Computed values

r²SCAN+U run on CuMn(PO4)2 [P1] finished: energy above hull = 66 meV/atom, states at Fermi level = 0.13 per eV per atom, unenhanced Sommerfeld coefficient = 3.7 mJ/(mol K²), density = 3.69 g/cm³
PBEsol+DMFT run on W2IrNi [Pmm2] finished: electronic heat capacity coefficient γ = 6.532 mJ/(mol K²)
r2SCAN run on Co8Rh2Pt [C2/m] finished: energy above hull = 41 meV/atom, cohesive energy = 4.96 eV/atom, states at Fermi level = 0.77 per eV per atom, unenhanced Sommerfeld coefficient = 20.0 mJ/(mol K²), density = 10.94 g/cm³, formation energy with spin-orbit coupling = -0.011 eV/atom
r2SCAN run on CaLaC4 [C2/m] finished: energy above hull = 70 meV/atom, cohesive energy = 6.29 eV/atom, states at Fermi level = 0.18 per eV per atom, unenhanced Sommerfeld coefficient = 2.52 mJ/(mol K²), density = 3.81 g/cm³